DFT results

Compound & Symmetry & Method & D$_{calc}$ [g/cm^3] & Energy above the lowest-energy combination of other phases [meV/atom] \\
\hline
triclinic F$_{48}$Mn$_{23}$Sr & #1 & r2SCAN+U & 3.99 & 8 \\